First-principles data

- Tb2CBrCl (space group P3m1): r²SCAN+rVV10 (remark: 4f levels left out) theoretical band gap 1.0 eV
- Sr₄Ag₃Ga (space group Pmm2): r²SCAN theoretical band gap 0.0 eV